| compound | symmetry | functional | result |
|---|---|---|---|
| In2 Li1 Sn1 | #225 | BLYP | unit cell volume 457.0 Å³; number of formula units Z 4; volume per atom 28.56 Å³ |
| B3 Li3 O9 Pr2 | #14 | r²SCAN | unit cell volume (68 atoms) 713.3 Å³ |
| H4 Pd1 Sr2 | #139 | PBEsol | unit cell volume 200.8 Å³; number of formula units Z 2; volume per atom 14.34 Å³ |
| Pt1 Rh3 | #194 | PET-OMat-S (machine-learned potential) | unit cell volume 115.9 Å³; number of atoms in the cell 8 |
| Ag1 La1 O2 | #194 | OFR2 | unit cell volume (8 atoms) 151.7 Å³ |
| B2 Fe13 Tm2 Y1 | #191 | PBE | unit cell volume 238.5 Å³; number of atoms in the cell 18 |
| La1 Mg1 Pd1 | #189 | optPBE-vdW | unit cell volume 218.9 Å³; number of atoms in the cell 9 |
| Ag5 Sn1 | #155 | HSE12 | unit cell volume (hexagonal axes) 334.0 Å³; number of formula units Z 3 |